Calculated properties

BaTa2O6 [P-31m] by r²SCAN => lowest zone-centre optic mode frequency (negative when imaginary) 26.57 cm^-1, α_V/3 (300 K) 4.822 10⁻⁶/K, Grüneisen parameter at 300 K 0.604, heat capacity at constant pressure (300 K) 171.99 J/(mol K), absolute entropy at 298.15 K 212.94 J/(mol K)
Sc-Ni-Ga compound Sc3Ni2Ga [P4/mmm] by PBEsol+DMFT => Sommerfeld coefficient γ 10.692 mJ/(mol K²)
thallium copper bromide Tl3Cu2Br7 [I4/mmm] by r2SCAN+rVV10 => energy above hull (E_hull) 16 meV per atom, cohesive energy 2.81 eV atom⁻¹, density of states at the Fermi level 0.21 per eV per atom, band-structure Sommerfeld coefficient γ_band 6.0 mJ/(mol K²), density ρ 6.48 g cm⁻³, spin-orbit-corrected formation energy per atom -0.627 eV atom⁻¹
manganese rhodium antimonide MnRhSb [F-43m] by r²SCAN => energy above hull (E_hull) 27 meV per atom, cohesive energy 4.20 eV atom⁻¹, density of states at the Fermi level 0.58 per eV per atom, band-structure Sommerfeld coefficient γ_band 4.08 mJ/(mol K²), density ρ 8.18 g cm⁻³, spin-orbit-corrected formation energy per atom -0.457 eV atom⁻¹